Compound; Space group; Functional; 5d orbital population per Pt atom (occupied states); Band center ε_5d − EF of occupied Pt states [eV]; 4d orbital population per Ag atom (occupied states); Band center ε_4d − EF of occupied Ag states [eV]; 5d orbital population per Au atom (occupied states); Band center ε_5d − EF of occupied Au states [eV]
Pt3Ag2Au; P-3m1; r²SCAN; 9.1; -2.80; 9.8; -4.45; 9.7; -4.21